Ce1 N4 Sr1 Tc1 (P2_1/m) by DFT-r2SCAN => nearest neighbours (Tc–N) 1.78 Å, nearest neighbours (Ce–N) 2.42 Å, nearest neighbours (Sr–N) 2.67 Å
Au4 Si2 Sn2 Y3 (Immm) by DFT-r2SCAN => permittivity at 633 nm (ε1) 3.1, permittivity at 633 nm (ε2) 24
Ag1 Ga4 Te7 (Pmn2_1) by r2SCAN+rVV10 => mean Bader charge (Ag) 0.13 e, mean Bader charge (Ga) 0.67 e, mean Bader charge (Te) -0.40 e
Ir2 Ni1 (P-3m1) by rMS-RPBEl => density of states within about 0.2 eV of the Fermi level 1.095 states/eV per atom, mean Fermi velocity 4.386 10⁵ m/s, spin polarisation near the Fermi level -13.43 %, largest spin moment on one atom 0.373 μB